Calculated properties

When Ba(OH)At (space group Pnma) is calculated with r2SCAN+rVV10, the cell volume (16 atoms) is 414.6 Å³.

When NaAl(CN2)2 (space group C2/m) is calculated with r2SCAN+rVV10, the conventional cell volume (16 atoms) is 175.5 Å³.

When HfInS (space group P4/nmm) is calculated with PET-OMAD-S (machine-learned potential), the unit cell volume is 115.9 Å³ and the number of atoms in the cell is 6.

We ran rVV10 on HfSnPtSe6 (space group Cm) and found that its conventional cell volume is 450.9 Å³ and its number of formula units Z is 2.

When magnesium sesquicarbide (Mg2C3) (space group C2/m) is calculated with GGA-PBEsol, the unit cell volume (Z = 2) is 107.7 Å³.

When W4RuRhAl6 (space group P-3m1) is calculated with r²SCAN, the unit cell volume (12 atoms) is 171.6 Å³.

When Pd8Cu2Bi (space group C2/m) is calculated with r²SCAN, the volume of the conventional unit cell (Z = 2) is 333.1 Å³.

When Al5InGa2Te4Se4 (space group Pm) is calculated with rev-vdW-DF2, the cell volume V is 456.9 Å³ and the number of formula units Z is 1.

When Cu3InAl2 (space group P4/mmm) is calculated with PET-OMat-S (machine-learned potential), the cell volume V is 88.25 Å³, the number of formula units Z is 1 and the volume per atom is 14.71 Å³.

We ran r2SCAN+rVV10 on CsKNbSe2S (space group C2/m) and found that its cell volume V (Z = 4) is 815.5 Å³.

When chromium(II) phosphate (Cr3(PO4)2) (space group P21/c) is calculated with r2SCAN+U+rVV10, the cell volume (Z = 2) is 302.6 Å³.

We ran r²SCAN on Nb2Ir6AlSi3 (space group I4mm) and found that its volume of the conventional unit cell is 336.2 Å³ and its number of formula units Z is 2.